Simulation summary

[r2SCAN+rVV10 with HSE06 band edges] InSbS3 [#62], substitutional Sn impurity at the Sb site, growth conditions most conducive to defect formation (remark: further charges may be stable): charge-state +1 formation energy (E_F at the VB maximum) = -0.16 eV, charge-state 0 formation energy (E_F at the VB maximum) = 0.71 eV, charge-state -1 formation energy (E_F at the VB maximum) = 1.48 eV